Simulation summary

InKH<sub>4</sub> in No. 88 by r²SCAN+rVV10 -> scattering efficiency S of the strongest band at Raman shifts from 1500 to 3000 cm⁻¹ 522.8 10⁻⁹ per cm and steradian